formula & symmetry & theory & remark & e11 component of the piezoelectric stress tensor [C/m²] & e12 component of the piezoelectric stress tensor [C/m²] & e13 component of the piezoelectric stress tensor [C/m²] & e14 component of the piezoelectric stress tensor [C/m²] & e15 component of the piezoelectric stress tensor [C/m²] & e16 component of the piezoelectric stress tensor [C/m²] \\
\hline
ZnGaAlTe2Se2 & No. 1 & r2SCAN+rVV10 and r2SCAN & signs depend on the cell's orientation & 0.05 & 0.02 & 0.01 & -0.05 & 0.02 & -0.01 \\